Hf2ZrCu5 (I4/mmm)
functional: r2SCAN
cell volume V (Z = 4): 493.2 Å³
volume per atom: 15.41 Å³

Pt₄ZnSi₃ (platinum zinc silicide) (Pm, #6)
functional: r2SCAN
cell volume V: 120.6 Å³
number of formula units Z: 1
volume per atom: 15.07 Å³

Fe₈Co₂Cu intermetallic (C2/m, #12)
functional: r2SCAN
cell volume V (22 atoms): 255.6 Å³

HfSe₅ (hafnium selenide) (Cmcm, #63)
functional: r2SCAN+rVV10
cell volume V: 623.8 Å³
number of atoms in the cell: 24